First-principles data

HSE06 predicts that AgCu2AsS4 (I-42m) has a unit-cell volume of 316.3 Å³, a number of formula units Z of 2 and a volume per atom of 19.77 Å³.
LDA predicts that cubic CaTiO3 (Pm-3m) has a unit-cell volume of 54.95 Å³ and a number of formula units Z of 1.
HSE06 predicts that TlInSe (P21/m) has a unit-cell volume (6 atoms) of 189.1 Å³.
HSE06 gives SnRbTeCl (Pmm2, No. 25) a unit-cell volume (12 atoms) of 426.4 Å³ and a volume per atom of 35.53 Å³.
r2SCAN gives Rh2O3(III) a unit-cell volume of 414.4 Å³ and a number of atoms in the cell of 40.
r2SCAN predicts that HfTa2C (Cmmm) has a unit-cell volume (Z = 2) of 128.2 Å³.
r2SCAN gives AgO (P42/mmc, No. 131) a unit-cell volume (4 atoms) of 58.07 Å³.
PET-OMAD-S (machine-learned potential) predicts that PbSnGe4S2Te4 (Cm, No. 8) has a unit-cell volume (Z = 2) of 618.7 Å³ and a volume per atom of 25.78 Å³.
PBEsol gives MgMnRu2 (R-3m) a unit-cell volume (hexagonal axes, Z = 3) of 160.0 Å³.
r2SCAN predicts that Heusler PbMnRh2 has a unit-cell volume of 257.0 Å³ and a number of formula units Z of 4.
r²SCAN+U predicts that Ti4VP6O24 (R-3, No. 148) has a unit-cell volume (hexagonal axes, Z = 3) of 1323 Å³ and a volume per atom of 12.60 Å³.
SevenNet-l3i5 (machine-learned potential) gives D03 W3Ta a unit-cell volume (Z = 4) of 265.8 Å³ and a volume per atom of 16.61 Å³.
HSE06 predicts that AlHf2C (R-3m, No. 166) has a unit-cell volume (hexagonal axes) of 199.2 Å³, a number of atoms in the cell of 12 and a volume per atom of 16.60 Å³.
r²SCAN+rVV10 predicts that MoMg3O6 (R-3, No. 148) has a unit-cell volume (hexagonal axes, Z = 6) of 641.4 Å³.
PBEsol predicts that AlGa2In3Sb6 (P3m1, No. 156) has a unit-cell volume of 380.0 Å³, a number of atoms in the cell of 12 and a volume per atom of 31.67 Å³.
rVV10 predicts that Re2SSeTe2 (P-1) has a unit-cell volume (12 atoms) of 281.9 Å³ and a volume per atom of 23.49 Å³.
PBE0 predicts that Zn2Hg2Se3Te (C2, No. 5) has a unit-cell volume of 437.6 Å³ and a number of atoms in the cell of 16.
r2SCAN gives CoPS3 (C2/m, No. 12) a unit-cell volume of 397.4 Å³, a number of formula units Z of 4 and a volume per atom of 19.87 Å³.
r²SCAN+U predicts that CoMgP4O12 (C2/c, No. 15) has a unit-cell volume (Z = 4) of 852.5 Å³.
r2SCAN gives Pb2AgBr5 (C2/c, No. 15) a unit-cell volume (Z = 4) of 953.7 Å³.
r²SCAN+rVV10 gives HgBr2·H2O (Cmc21, No. 36) a unit-cell volume (24 atoms) of 552.2 Å³ and a volume per atom of 23.01 Å³.
PBE gives Sn3Si5 (P3m1) a unit-cell volume (8 atoms) of 204.8 Å³ and a volume per atom of 25.59 Å³.
HSE06+D3(BJ) gives C34H42N6NiS4 (P-1) (remark: doubtful: the cell isn't fully relaxed) a unit-cell volume (87 atoms) of 868.6 Å³.
PET-OMAD-S (machine-learned potential) predicts that In3Sc4N7 (I4/mmm, No. 139) has a unit-cell volume of 329.6 Å³, a number of atoms in the cell of 28 and a volume per atom of 11.77 Å³.
PBEsol gives TiSnO4 (Cc, No. 9) a unit-cell volume (Z = 4) of 573.7 Å³ and a volume per atom of 23.91 Å³.
PET-MAD-S 1.6 (machine-learned potential) predicts that MgGeN2 (P3m1) has a unit-cell volume (4 atoms) of 47.81 Å³.
PBE predicts that delta-NbN has a unit-cell volume (8 atoms) of 88.28 Å³.
r²SCAN+rVV10 gives Ag2Ni3Ge (P-3, No. 147) a unit-cell volume (Z = 3) of 238.0 Å³.
PET-OMat-S (machine-learned potential) gives PtSn4-type Sn4Ir a unit-cell volume (20 atoms) of 474.6 Å³.
r²SCAN+rVV10 predicts that BiYS3 (Pnma, No. 62) has a unit-cell volume (20 atoms) of 499.4 Å³.
r2SCAN predicts that TiPt4Al (Cmmm) has a unit-cell volume of 180.7 Å³ and a number of formula units Z of 2.
r²SCAN+rVV10 predicts that LiTe (Imm2, No. 44) has a unit-cell volume (4 atoms) of 102.8 Å³.